Calculated properties

zirconium tin sulfide ZrSnS$_2$ (P6$_3$/mmc, hexagonal)
functional: r2SCAN
Zr-site μ$_{spin}$ magnitude (incl. SOC): 0.31 Bohr magnetons
total spin moment (SOC included): 0.77 μB per formula unit

MnRh$_2$Ga intermetallic (Fm-3m, cubic), (1 1 0) surface, 8.4 Å thick
functional: HISS
work function: 4.49 eV

calcium lanthanum copper oxide CaLa$_2$Cu$_2$O$_6$ (I4/mmm, tetragonal)
functional: r2SCAN
in-plane (ab) hole effective mass: 0.37 m₀

Hf2(CN2)N2 (P-3m1)
functional: HSE06
theoretical minimum direct band gap: 3.87 eV
theoretical band gap with SOC: 3.53 eV
theoretical minimum direct band gap with spin-orbit coupling: 3.85 eV